Calculated properties

| Compound | Space group | Theory | Unit-cell volume (Z = 1) [Å³] |
|---|---|---|---|
| SrMg2Sb2 | P-3m1 | MACE-MPA-0 (machine-learned potential) | 153.6 |